DFT results

NbPd6In (space group P4/mmm) by r²SCAN -> interband imaginary permittivity ε″ at 0.5 eV 16, interband imaginary permittivity ε″ at 0.75 eV 37, interband imaginary permittivity ε″ at 1 eV 55, interband imaginary permittivity ε″ at 1.25 eV 47, interband imaginary permittivity ε″ at 1.5 eV 51, interband imaginary permittivity ε″ at 2 eV 42
hexagonal intermetallic Zr$_{3}$Ni$_{2}$Cu$_{4}$ (space group P$\bar{6}$2m) by r²SCAN -> interband imaginary permittivity ε″ at 0.5 eV 112, interband imaginary permittivity ε″ at 0.75 eV 74, interband imaginary permittivity ε″ at 1 eV 37, interband imaginary permittivity ε″ at 1.25 eV 29, interband imaginary permittivity ε″ at 1.5 eV 19, interband imaginary permittivity ε″ at 2 eV 19
hexagonal Ca$_{3}$IrAl$_{3}$Si$_{2}$ (calcium iridium aluminum silicide) (space group P$\bar{6}$2m) by r²SCAN -> interband imaginary permittivity ε″ at 0.5 eV 10, interband imaginary permittivity ε″ at 0.75 eV 12, interband imaginary permittivity ε″ at 1 eV 16, interband imaginary permittivity ε″ at 1.25 eV 19, interband imaginary permittivity ε″ at 1.5 eV 20, interband imaginary permittivity ε″ at 2 eV 18
tetragonal BaIrInGe (barium iridium indium germanide) (space group P4/nmm) by r²SCAN -> interband imaginary permittivity ε″ at 3 eV 7.7, interband imaginary permittivity ε″ at 5 eV 6.3
LiAgF5 (space group I-4) by r²SCAN -> interband imaginary permittivity ε″ at 3 eV 1.7, interband imaginary permittivity ε″ at 5 eV 1.8
orthorhombic intermetallic Sr$_{3}$Zn$_{9}$In$_{2}$ (space group Immm) by r²SCAN -> interband imaginary permittivity ε″ at 3 eV 9.4, interband imaginary permittivity ε″ at 5 eV 3.9
MnRh2O6 (space group P42/mnm) by r2SCAN+U -> interband imaginary permittivity ε″ at 0.5 eV 24, interband imaginary permittivity ε″ at 0.75 eV 17, interband imaginary permittivity ε″ at 1 eV 12, interband imaginary permittivity ε″ at 1.25 eV 7.5, interband imaginary permittivity ε″ at 1.5 eV 6.6, interband imaginary permittivity ε″ at 2 eV 9.3
orthorhombic Hf$_{3}$Nb$_{2}$B$_{6}$ (hafnium niobium boride) (space group Cmmm) by r²SCAN -> interband imaginary permittivity ε″ at 0.5 eV 43, interband imaginary permittivity ε″ at 0.75 eV 31, interband imaginary permittivity ε″ at 1 eV 18, interband imaginary permittivity ε″ at 1.25 eV 16, interband imaginary permittivity ε″ at 1.5 eV 17, interband imaginary permittivity ε″ at 2 eV 20
tetragonal La$_{2}$Pd$_{4}$GeP$_{3}$ (space group P4mm) by r²SCAN -> interband imaginary permittivity ε″ at 0.5 eV 31, interband imaginary permittivity ε″ at 0.75 eV 21, interband imaginary permittivity ε″ at 1 eV 14, interband imaginary permittivity ε″ at 1.25 eV 17, interband imaginary permittivity ε″ at 1.5 eV 18, interband imaginary permittivity ε″ at 2 eV 12
tetragonal SrNiZnGe$_{2}$ (strontium nickel zinc germanide) (space group I$\bar{4}$m2) by r²SCAN -> interband imaginary permittivity ε″ at 3 eV 11, interband imaginary permittivity ε″ at 5 eV 8.7
tetragonal intermetallic MgCo$_{3}$Ga$_{2}$ (space group P4/mmm) by r²SCAN -> interband imaginary permittivity ε″ at 3 eV 9.6, interband imaginary permittivity ε″ at 5 eV 12
orthorhombic Er$_{2}$Ni$_{3}$B$_{6}$ (erbium nickel boride) (space group Cmmm) by r²SCAN -> interband imaginary permittivity ε″ at 3 eV 12, interband imaginary permittivity ε″ at 5 eV 6.1
tetragonal intermetallic ZrNi$_{2}$Pt (space group I$\bar{4}$m2) by r²SCAN -> interband imaginary permittivity ε″ at 0.5 eV 38, interband imaginary permittivity ε″ at 0.75 eV 31, interband imaginary permittivity ε″ at 1 eV 27, interband imaginary permittivity ε″ at 1.25 eV 26, interband imaginary permittivity ε″ at 1.5 eV 24, interband imaginary permittivity ε″ at 2 eV 23
orthorhombic Ni$_{8}$Ge$_{2}$Si (space group Immm) by r²SCAN -> interband imaginary permittivity ε″ at 0.5 eV 73, interband imaginary permittivity ε″ at 0.75 eV 68, interband imaginary permittivity ε″ at 1 eV 47, interband imaginary permittivity ε″ at 1.25 eV 38, interband imaginary permittivity ε″ at 1.5 eV 31, interband imaginary permittivity ε″ at 2 eV 16
Cu6AlSn (space group P-6m2) by r²SCAN -> interband imaginary permittivity ε″ at 0.5 eV 67, interband imaginary permittivity ε″ at 0.75 eV 18, interband imaginary permittivity ε″ at 1 eV 7.5, interband imaginary permittivity ε″ at 1.25 eV 4.2, interband imaginary permittivity ε″ at 1.5 eV 3.3, interband imaginary permittivity ε″ at 2 eV 3.8
cubic Sc$_{4}$Ni$_{7}$Ge$_{6}$ (scandium nickel germanide) (space group Im$\bar{3}$m) by r²SCAN -> interband imaginary permittivity ε″ at 3 eV 12, interband imaginary permittivity ε″ at 5 eV 11
Sc3Cu4Sn2Si2 (space group Immm) by r²SCAN -> interband imaginary permittivity ε″ at 0.5 eV 30, interband imaginary permittivity ε″ at 0.75 eV 25, interband imaginary permittivity ε″ at 1 eV 19, interband imaginary permittivity ε″ at 1.25 eV 17, interband imaginary permittivity ε″ at 1.5 eV 19, interband imaginary permittivity ε″ at 2 eV 21
orthorhombic intermetallic BaYSn$_{3}$ (space group Cmcm) by r²SCAN -> interband imaginary permittivity ε″ at 3 eV 15, interband imaginary permittivity ε″ at 5 eV 7.2
orthorhombic intermetallic NbMoPt$_{6}$ (space group Pmm2) by r²SCAN -> interband imaginary permittivity ε″ at 3 eV 31, interband imaginary permittivity ε″ at 5 eV 9.1
orthorhombic intermetallic VCrNiIr (space group Pmmm) by r²SCAN -> interband imaginary permittivity ε″ at 0.5 eV 48, interband imaginary permittivity ε″ at 0.75 eV 44, interband imaginary permittivity ε″ at 1 eV 38, interband imaginary permittivity ε″ at 1.25 eV 36, interband imaginary permittivity ε″ at 1.5 eV 39, interband imaginary permittivity ε″ at 2 eV 44
cubic AgZr$_{4}$S$_{8}$ (silver zirconium sulfide) (space group F$\bar{4}$3m) by r²SCAN -> interband imaginary permittivity ε″ at 0.5 eV 5.8, interband imaginary permittivity ε″ at 0.75 eV 1.6, interband imaginary permittivity ε″ at 1 eV 1.3, interband imaginary permittivity ε″ at 1.25 eV 1.6, interband imaginary permittivity ε″ at 1.5 eV 0.32, interband imaginary permittivity ε″ at 2 eV 1.8
cubic intermetallic HfFe$_{4}$In (space group F$\bar{4}$3m) by r²SCAN -> interband imaginary permittivity ε″ at 3 eV 16, interband imaginary permittivity ε″ at 5 eV 8.7
orthorhombic CaLa$_{2}$N$_{2}$ (calcium lanthanum nitride) (space group Immm) by r²SCAN -> interband imaginary permittivity ε″ at 3 eV 5.4, interband imaginary permittivity ε″ at 5 eV 7.2
trigonal SrBiPtO$_{6}$ (strontium bismuth platinum oxide) (space group P312) by r²SCAN -> interband imaginary permittivity ε″ at 0.5 eV 5.5, interband imaginary permittivity ε″ at 0.75 eV 1.0, interband imaginary permittivity ε″ at 1 eV 1.7, interband imaginary permittivity ε″ at 1.25 eV 2.2, interband imaginary permittivity ε″ at 1.5 eV 0.77, interband imaginary permittivity ε″ at 2 eV 0.49